First-principles data

Task: estimate the r2SCAN result for zinc blende CdS.
Answer: r²SCAN fraction of the positive part of CTE(300 K) compensated by modes with γi < 0 49 % and αV/3 at 300 K (r2SCAN, full QHA) 4.2 ppm/K
Experiment gives CdS (wurtzite, P63mc) a linear thermal expansion coefficient of 4 10⁻⁶/K.

Q: What does r2SCAN give for the calcium dysprosium scandium selenide CaDyScSe4 [P2/m]?
A: The r²SCAN fraction of the positive part of CTE(300 K) compensated by modes with γi < 0 is 4 % and the αV/3 at 300 K (r2SCAN, full QHA) is 11.5 ppm/K.

Task: estimate the r2SCAN result for intermetallic UFeAl2 [Cmcm].
Answer: r²SCAN fraction of the positive part of CTE(300 K) compensated by modes with γi < 0 0.00 % and αV/3 at 300 K (r2SCAN, full QHA) 11.5 ppm/K